Calculated properties

Q: What does r2SCAN+rVV10 give for the rubidium potassium zinc antimonide RbKZn2Sb2 [P-3m1, #164]?
A: The energy above hull is 0.0 meV/atom, the cohesive energy is 2.28 eV/atom, the density is 4.36 g/cm³ and the formation energy with spin-orbit coupling is -0.496 eV/atom.

Q: What does r2SCAN+U give for the tantalum vanadium oxide TaVO4 [I41md, #109]?
A: The energy above hull is 0.0 meV/atom, the density is 7.38 g/cm³ and the formation energy with spin-orbit coupling is -2.956 eV/atom.

Q: What does DFT (r2SCAN) give for the calcium magnesium plutonium oxide CaMgPuO6 [P-31c, #163]?
A: The energy above hull is 163 meV/atom, the cohesive energy is 5.17 eV/atom, the density is 5.54 g/cm³ and the formation energy with spin-orbit coupling is -2.580 eV/atom.

Task: estimate the DFT (r2SCAN) result for RbAcGeO4 [P21/m].
Answer: energy above hull 49 meV/atom, cohesive energy 5.33 eV/atom, density 5.48 g/cm³ and formation energy with spin-orbit coupling -2.544 eV/atom